Task: estimate the r2SCAN, of the electrons alone, at long wavelengths result for Wadsley–Roth Nb9O21(PO4) (I-4).
Answer: refractive index 2.233 and double refraction 0.029